{"formula": "K3Er3SnS8", "sg": "R-3m", "xc": "r2SCAN+rVV10", "⟨q_Bader⟩(K) [e]": 0.82, "⟨q_Bader⟩(Er) [e]": 1.98, "⟨q_Bader⟩(Sn) [e]": 1.70, "⟨q_Bader⟩(S) [e]": -1.26}
{"formula": "CoNi9Cu2", "sg": "P4/mmm", "xc": "r²SCAN", "⟨q_Bader⟩(Co) [e]": 0.24, "⟨q_Bader⟩(Ni) [e]": -0.03, "⟨q_Bader⟩(Cu) [e]": 0.04}